Simulation summary

DFT (r2SCAN) gives cubic MnRhCoSi [F-43m] (-3% biaxial strain parallel to (001)) a mean in-plane stress, positive in tension of -8.970 GPa.